Simulation summary

With DFT-r2SCAN, we obtain for cubic MgIr in Pm-3m an energy above the convex hull of 107 meV/atom, a cohesive energy E_c of 4.71 eV atom⁻¹, a density of states at the Fermi energy of 0.75 per eV per atom, a bare Sommerfeld coefficient of 3.52 mJ/(mol K²), a calculated density of 12.19 g/cc and a SOC-corrected formation energy of -0.273 eV atom⁻¹.